| Crystal | Space group | Theory | Electron band mass [m₀] |
|---|---|---|---|
| CaSr₂Cs₃Cl₉ | P3̄m1, trigonal | r2SCAN+rVV10 | 0.42 |